At the r²SCAN level, the (010) surface of SrRu3O9 [P21/m] (ending in SrO3 over 3 O) shows an E_vac − EF of 4.7 eV.